{"compound": "Sc3GaO6", "space_group": "P-3m1", "method": "DFT (PBEsol)", "lowest optical phonon at the zone centre (negative if imaginary) [cm⁻¹]": 77.19}